Computed values

According to Boltzmann equation in PET-MAD, on a structure that the potential relaxed and DFT didn't, orthorhombic ZnIn2GeN4 [Pmn21] (temperature: 300, grain: 20) has a mean lattice thermal conductivity in grains of 20 nm at 300 K by the Boltzmann equation in a learned potential of 5.03 W/(m K).